Simulation summary

r²SCAN predicts that NaSbO2F2 (space group P2_1/c) has a Sb 5s orbital occupancy per atom of 0.7, a barycentre of the filled part of the Sb 5s band referenced to the valence band edge E_v of -7.96 eV, a Sb 5p orbital occupancy per atom of 1.0, a barycentre of the filled part of the Sb 5p band referenced to the valence band edge E_v of -4.46 eV, an O 2p orbital occupancy per atom of 5.1 and a barycentre of the filled part of the O 2p band referenced to the valence band edge E_v of -1.66 eV.
r2SCAN+rVV10 gives Cs4Hg3Br10 (space group I4/mmm) a Cs 5p orbital occupancy per atom of 6.0, a mean energy of the filled cesium 5p states measured from the Fermi level of -7.21 eV, a Hg 5d orbital occupancy per atom of 10, a mean energy of the filled mercury 5d states measured from the Fermi level of -6.09 eV, a Br 4p orbital occupancy per atom of 5.6 and a mean energy of the filled bromine 4p states measured from the Fermi level of -1.70 eV.
r²SCAN gives LaPt3Ga2 (space group P6/mmm) a Ga 4s orbital occupancy per atom of 1.1, a mean energy of the filled gallium 4s states measured from the Fermi level of -7.59 eV, a Ga 4p orbital occupancy per atom of 2.2 and a mean energy of the filled gallium 4p states measured from the Fermi level of -4.14 eV.
r²SCAN predicts that CaIr4As12 (space group Im-3) has an Ir 5d orbital occupancy per atom of 7.8, a mean energy of the filled iridium 5d states measured from the Fermi level of -4.29 eV, an As 4s orbital occupancy per atom of 1.7, a mean energy of the filled arsenic 4s states measured from the Fermi level of -12.21 eV, an As 4p orbital occupancy per atom of 3.4 and a mean energy of the filled arsenic 4p states measured from the Fermi level of -4.78 eV.
r2SCAN+rVV10 gives Ba8As4Br3Cl (space group R-3m) a Br 4p orbital occupancy per atom of 5.8, a barycentre of the filled part of the Br 4p band referenced to the valence band edge E_v of -4.25 eV, a Cl 3p orbital occupancy per atom of 5.8 and a barycentre of the filled part of the Cl 3p band referenced to the valence band edge E_v of -4.48 eV.
r²SCAN predicts that Y12Cu6Sn (space group Im-3) has a Sn 5p orbital occupancy per atom of 3.4 and a mean energy of the filled tin 5p states measured from the Fermi level of -2.37 eV.
r²SCAN predicts that Ce2Ru3Ge5 (space group Ibam) has a Ge 4s orbital occupancy per atom of 1.3, a mean energy of the filled germanium 4s states measured from the Fermi level of -9.01 eV, a Ge 4p orbital occupancy per atom of 2.6 and a mean energy of the filled germanium 4p states measured from the Fermi level of -3.46 eV.
r²SCAN gives Y2ZnIn (space group Fm-3m) an Y 4d orbital occupancy per atom of 2.2, a mean energy of the filled yttrium 4d states measured from the Fermi level of -1.82 eV, a Zn 3d orbital occupancy per atom of 10, a mean energy of the filled zinc 3d states measured from the Fermi level of -7.25 eV, an In 5s orbital occupancy per atom of 1.2 and a mean energy of the filled indium 5s states measured from the Fermi level of -5.90 eV.